{"compound": "Zn6Pd5Mn", "space_group": "Immm, No. 71", "method": "r²SCAN", "DOS at the Fermi level [per eV per atom]": 0.26}